DFT (PBE) predicts that LiMg<sub>2</sub>Ga in Fm-3m has a total spin moment of 0.00 μB per formula unit.
DFT (r2SCAN) gives Zr2FeIr2CoGa2 in P-4m2 (remark: doubtful; another spin order may be lower) a magnetic moment of 0.68 μB/formula unit.
r²SCAN+U+rVV10 gives Ca2Fe2O5 in Pmc21 a magnetic moment of 0.00 μB per formula unit.
DFT (r2SCAN) gives RhPSe in Pmn2<sub>1</sub> a total magnetic moment of 0.00 μB per formula unit.